Simulation summary

We ran DFT (PBE) on AlAsInSb (Pmm2, no. 25) and found that its unit cell volume (4 atoms) is 119.5 Å³.